Q: What does r2SCAN, harmonic, at constant volume give for ordered Hf0.125Zr0.875 (Immm)?
A: The harmonic phonon specific heat C_ph at 298 K using the r2SCAN functional is 24.1 J/(mol K).

Q: What does r2SCAN+DMFT at 600 K with a fixed double counting, paramagnetic give for ThNi5 (P6/mmm) (double counting: fixed, kelvin: 600)?
A: The gap in the paramagnetic DMFT spectral function is 0.0 eV, the DMFT mass renormalization is 1.49, the linear specific-heat coefficient γ (DMFT, per f.u.) is 28.9 mJ/(mol K²), the largest long-lived local moment along one axis in paramagnetic DMFT is 0.13 Bohr magnetons and the largest equal-time local moment ⟨m_z²⟩^(1/2) from dynamical mean-field theory (DMFT) is 1.01 Bohr magnetons.
As measured, ThNi5 (Haucke compound, P6/mmm) has a band gap of 0 eV (a metal, no gap) and a Sommerfeld coefficient of 38.28 mJ/(mol K²) (polycrystal, low-temperature calorimetry).

Task: estimate the r2SCAN result for Pt2GaBi (P21/m).
Answer: hull distance 30 meV per atom, energy of cohesion 4.59 eV atom⁻¹, density of states at the Fermi level 0.42 per eV per atom, bare Sommerfeld coefficient 4.00 mJ/(mol K²), mass density 14.26 g/cm³ and ΔE_f with SOC -0.391 eV atom⁻¹

Q: What does r2SCAN give for strontium gallium tantalate (Sr2GaTaO6) (C2/m)?
A: The molar heat capacity at constant volume at 50 K is 37 J/(mol K), the molar heat capacity at constant volume at 100 K is 96 J/(mol K), the molar heat capacity at constant volume at 200 K is 166 J/(mol K), the molar heat capacity at constant volume at 298 K is 199 J/(mol K), the molar heat capacity at constant volume at 600 K is 234 J/(mol K) and the molar heat capacity at constant volume at 1000 K is 243 J/(mol K).

Task: estimate the PBEsol+DMFT result for CuFeGe (Cmcm) (with the lattice vectors of FeCuSi).
Answer: coefficient of the T-linear term in the electronic heat capacity 13.914 mJ/(mol K²)

Q: What does r2SCAN give for BaB2C2 (I4/mcm)?
A: The molar heat capacity at constant volume at 50 K is 15.0 J/(mol K), the molar heat capacity at constant volume at 100 K is 30.0 J/(mol K), the molar heat capacity at constant volume at 200 K is 52.5 J/(mol K), the molar heat capacity at constant volume at 298 K is 71.5 J/(mol K), the molar heat capacity at constant volume at 600 K is 103.0 J/(mol K) and the molar heat capacity at constant volume at 1000 K is 116.0 J/(mol K).

Q: What does PBEsol+DMFT give for ZrNbW4 (F-43m)?
A: The coefficient of the T-linear term in the electronic heat capacity is 6.894 mJ/(mol K²).

Q: What does r2SCAN give for La2GeSi2 (Cmcm)?
A: The hull distance is 16 meV per atom, the energy of cohesion is 5.01 eV atom⁻¹, the density of states at the Fermi level is 0.49 per eV per atom, the bare Sommerfeld coefficient is 5.85 mJ/(mol K²) and the mass density is 5.65 g/cm³.